Simulation summary

When TlCdFeCl5 (space group C2/c) is calculated with hybrid DFT (HSE06), the highest Fe on-site moment magnitude within atom-centered spheres is 3.51 μ_B.
When Ag5GeTe6 (space group C2/m, #12) is calculated with r2SCAN+rVV10, the color coordinate L* is 71, the CIELAB a* is 6, the CIELAB yellow-blue coordinate b* is 6 and the CIELAB chroma is 9.
When electron transport in wurtzite gallium nitride (space group P63mc, #186) is calculated with r2SCAN with spin–orbit coupling, the thermoelectric power at 900 K and a carrier density of 1e+18 cm⁻³ is -425 μV K⁻¹, the thermoelectric power at 900 K and a carrier density of 1e+19 cm⁻³ is -234 μV K⁻¹ and the thermoelectric power at 900 K and a carrier density of 1e+20 cm⁻³ is -85 μV K⁻¹.
We ran DFT (PBEsol) on ScSbS (space group P4/nmm) (on the lattice of ScAsS) and found that its calculated bandgap is 0.00 eV.
We ran DFT (r2SCAN) on CsTlBeF4 (space group P21/m, #11) and found that its E above hull is 15 meV/atom, its atomization energy per atom is 4.40 eV/atom, its ρ is 5.49 g/cm³ and its formation energy per atom including spin-orbit coupling is -2.933 eV/atom.
When Ti2WO6 (space group Pbcn, #60) is calculated with r2SCAN+U, the largest atom-resolved magnetic moment is 0.85 μ_B, the saturation magnetic polarisation Js is 0.00 T and the energy of the lowest non-ferromagnetic order relative to the ferromagnetic state is -78 meV per magnetic atom.
When Pd5InBi (space group P4/mmm, #123) is calculated with DFT (r2SCAN), the volume-normalised absorption cross-section of a small spherical particle in water over 400–700 nm is 18 μm²/μm³ and the volume-normalised absorption cross-section of a small spherical particle in water over 700–1350 nm is 3.2 μm²/μm³.
We ran DFT (r2SCAN) on MnAuGa (space group Immm, #71) and found that its Mn 3d PDOS at EF (states/eV/Mn atom) is 0.28, its Au 5d PDOS at EF (states/eV/Au atom) is 0.056, its Ga 4s PDOS at EF (states/eV/Ga atom) is 0.049 and its Ga 4p PDOS at EF (states/eV/Ga atom) is 0.22.
When C4H10Cl2NOP (space group P21/c, #14) is calculated with r2SCAN+rVV10 shifted to the HSE06 gap, the optical absorption edge at 1 μm⁻¹ (direct transitions only) is 6.04 eV, the calculated absorption onset relative to the band gap is 0.12 eV, the optical absorption edge at 10 μm⁻¹ (direct transitions only) is 6.24 eV, the absorption coefficient at 589 nm from direct transitions is 0.00 per μm and the ideal PCE at 0.5 μm absorber thickness (direct transitions only) is 0.0 %.
We ran DFT (r2SCAN) on VCo2Pt3 (space group Cmmm) and found that its magnetic moment per atom is 0.50 Bohr magnetons per atom.
When BaPt3Ni2 (space group P6/mmm) is calculated with DFT (PBEsol) (remark: without LO-TO splitting), the highest-frequency Γ mode without LO–TO splitting is 267 cm^-1.
We ran r2SCAN+rVV10 on C12H10CdCl2N2O6 (space group P21/c, #14) and found that its 2p-projected electron count per N site in the occupied bands is 3.6, its band center ε_2p − E_VBM of occupied N states is -3.98 eV, its 1s-projected electron count per H site in the occupied bands is 0.6, its band center ε_1s − E_VBM of occupied H states is -6.02 eV, its 4d-projected electron count per Cd site in the occupied bands is 10 and its band center ε_4d − E_VBM of occupied Cd states is -5.89 eV.
We ran DFT (r2SCAN) on Ba2LaPd4Sn3 (space group P-4m2) and found that its color coordinate L* is 74, its CIELAB a* is -2, its CIELAB yellow-blue coordinate b* is 10 and its CIELAB chroma is 10.
When LaCr4C4 (space group I4/m, #87) is calculated with DFT (r2SCAN), the G-modulus is 93.2 GPa, the Young's modulus is 238 GPa, the Poisson ratio (ν) is 0.28, the ρ is 6.31 g/cm³, the bulk modulus (K) is 175 GPa and the A^U is 0.47.
When Rb3In2I5 (space group C2/m, #12) is calculated with r2SCAN+rVV10, the E above hull is 35 meV/atom, the atomization energy per atom is 2.71 eV/atom, the ρ is 4.09 g/cm³ and the formation energy per atom including spin-orbit coupling is -1.185 eV/atom.
When Cs2TcBr4I2 (space group I4/mmm, #139) is calculated with PET-OMAD-S (machine-learned potential), the formation energy from the elements is -1.05 eV/atom.
We ran DFT (r2SCAN) on the (21-30) surface of Zr3N2F6 (space group P-62m) and found that its surface energy is 0.94 J m⁻².
We ran DFT (r2SCAN) on LaCeBeN3 (space group P21/m, #11) and found that its average electron effective mass is 0.95 m₀.
We ran DFT (r2SCAN) on Li2BaPH (space group Cmcm, #63) and found that its me* (DOS) is 0.50 m₀, its CB effective density of states at 300 K is 8.8e+18 per cm³, its energy offset of the second conduction band from the first is 0.34 eV, its hole effective mass mh* is 0.52 m₀, its hole density-of-states effective mass is 0.87 m₀ and its effective DOS Nv (T = 300 K) is 2e+19 per cm³.
We ran the learned potential PET-MAD, at its own relaxed structure and not DFT's on Ta6Sn5 (space group P63/mmc) and found that its MLIP-relaxed volume is 19.72 Å3/atom, its MLIP formation energy (MLIP-relaxed structures) is 0.044 eV/atom and its ML-potential decomposition energy (negative if stable, all structures relaxed with the same potential) is 102 meV/atom.
We ran DFT (r2SCAN) on La5Co2Ga (space group I4/mcm, #140) and found that its absolute value of the nuclear quadrupole coupling constant of gallium is 5.68 MHz and its position of the highest-frequency peak in the gallium NQR spectrum is 2.84 MHz.
We ran hybrid DFT (HSE06) on CdVF6 (space group P-1) and found that its highest V on-site moment magnitude within atom-centered spheres is 0.78 μ_B.
When interstitial C in amorphous LaAlO3 (mean over sites) is calculated with DFT (r2SCAN) (remark: the same calculation in HSE06 failed its lab check; a learned potential made the glass), the ε(−3/−2) − Ev is 3.12 eV, the ε(−4/−3) − Ev is 3.07 eV, the ε(+2/+4) − Ev is 1.72 eV, the ε(0/+2) − Ev is 2.78 eV, the ε(−1/+1) − Ev is 2.74 eV and the ε(−3/−1) − Ev is 3.14 eV.
We ran DFT (r2SCAN) on Ba3Sc2NpO9 (space group P-3m1, #164) and found that its saturation magnetic polarisation Js is 0.052 T.